Computed values

amorphous Si3N4, Fe(Si), mean over sites by HSE06 hybrid DFT (remark: this method missed its lab check in oxides; a learned potential made the glass; only 3 of 6 sites gave a value) -> unrelaxed charge transition level from E_VBM, 0 → -1 in the 0 geometry 1.47 eV, vertical transition level (0 → -1), depth below the conduction band minimum 2.60 eV
amorphous zirconium-aluminum-oxygen (18.2 at.% Zr, 18.2 at.% Al and 63.6 at.% O), La(Zr), mean over sites by HSE06 hybrid DFT (remark: this method missed its lab check; a learned potential made the glass; only 3 of 6 sites gave a value) -> unrelaxed charge transition level from E_VBM, 0 → -1 in the 0 geometry 3.01 eV, vertical transition level (0 → -1), depth below the conduction band minimum 2.18 eV
amorphous aluminum-magnesium-oxygen (28.6 at.% Al, 14.3 at.% Mg and 57.1 at.% O), Y(Al), mean over sites by HSE06 hybrid DFT (remark: this method missed its lab check; a learned potential made the glass; only 2 of 6 sites gave a value) -> unrelaxed charge transition level from E_VBM, +1 → 0 in the +1 geometry 1.89 eV, vertical transition level (+1 → 0), depth below the conduction band minimum 3.46 eV, unrelaxed charge transition level from E_VBM, -1 → 0 in the -1 geometry 4.02 eV, vertical transition level (-1 → 0), depth below the conduction band minimum 1.23 eV
amorphous InGaZnO4, interstitial F, mean over sites by HSE06 hybrid DFT (remark: this method missed its lab check; a learned potential made the glass; only 3 of 6 sites gave a value; often inside a band) -> unrelaxed charge transition level from E_VBM, 0 → -1 in the 0 geometry 3.18 eV, vertical transition level (0 → -1), depth below the conduction band minimum -0.46 eV
amorphous La2O3, interstitial Ag, mean over sites by HSE06 hybrid DFT (remark: this method missed its lab check; a learned potential made the glass) -> unrelaxed charge transition level from E_VBM, +3 → +2 in the +3 geometry 2.45 eV, vertical transition level (+3 → +2), depth below the conduction band minimum 2.25 eV, unrelaxed charge transition level from E_VBM, +2 → +1 in the +2 geometry 2.32 eV, vertical transition level (+2 → +1), depth below the conduction band minimum 2.43 eV, unrelaxed charge transition level from E_VBM, 0 → +1 in the 0 geometry 1.78 eV, vertical transition level (0 → +1), depth below the conduction band minimum 2.97 eV
amorphous scandium-oxygen (40 at.% Sc and 60 at.% O), V(O), mean over sites by HSE06 hybrid DFT (remark: this method missed its lab check; a learned potential made the glass) -> unrelaxed charge transition level from E_VBM, 0 → +1 in the 0 geometry 3.39 eV, vertical transition level (0 → +1), depth below the conduction band minimum 2.09 eV, unrelaxed charge transition level from E_VBM, -1 → 0 in the -1 geometry 4.23 eV, vertical transition level (-1 → 0), depth below the conduction band minimum 1.29 eV, unrelaxed charge transition level from E_VBM, -2 → -1 in the -2 geometry 4.45 eV, vertical transition level (-2 → -1), depth below the conduction band minimum 1.03 eV
amorphous Al2O3, Si on O's site, mean over sites by HSE06 hybrid DFT (remark: this method missed its lab check; a learned potential made the glass) -> unrelaxed charge transition level from E_VBM, -1 → 0 in the -1 geometry 3.30 eV, vertical transition level (-1 → 0), depth below the conduction band minimum 2.16 eV, unrelaxed charge transition level from E_VBM, -2 → -1 in the -2 geometry 2.80 eV, vertical transition level (-2 → -1), depth below the conduction band minimum 2.66 eV
amorphous germanium-oxygen (33.3 at.% Ge and 66.7 at.% O), C(Ge), mean over sites by HSE06 hybrid DFT (remark: this method missed its lab check; a learned potential made the glass; only 1 of 6 sites gave a value) -> unrelaxed charge transition level from E_VBM, -2 → -1 in the -2 geometry 2.14 eV, vertical transition level (-2 → -1), depth below the conduction band minimum 3.01 eV
amorphous aluminum-nitrogen (50 at.% Al and 50 at.% N), Gd(Al), mean over sites by HSE06 hybrid DFT (remark: this method missed its lab check in oxides; a learned potential made the glass; only 3 of 6 sites gave a value) -> unrelaxed charge transition level from E_VBM, +1 → 0 in the +1 geometry 1.10 eV, vertical transition level (+1 → 0), depth below the conduction band minimum 2.42 eV